First-principles data

Zr5Sn3 (P63/mcm)
functional: r²SCAN
magnetic moment: 0.00 μB per formula unit